{"formula": "EuAgAs", "sg": "P63/mmc", "xc": "DFT-r2SCAN", "compression modulus [GPa]": 59}
{"formula": "Mg2CdTi", "sg": "P4/mmm", "xc": "DFT-PBEsol", "remark": "doubtful: differences from other cells or methods may come from unequal k-meshes, smearings or other settings", "compression modulus [GPa]": 67}